At the r2SCAN level, tetragonal Sr2Ca2SbAsO in #107 (remark: signs depend on the cell's orientation) shows a SHG coefficient d31 of -3.28 pm/V and a SHG coefficient d33 of 2.09 pm/V.
At the r2SCAN+rVV10 and r2SCAN level, rhombohedral Bi3AsTe6 in #160 shows a longitudinal e_max of 1.41 C/m2, a hydrostatic d coefficient magnitude of 4.4 pC/N, a largest longitudinal piezoelectric voltage constant of 28.0 mV m/N and a max. thickness-mode k² of 0.9 %.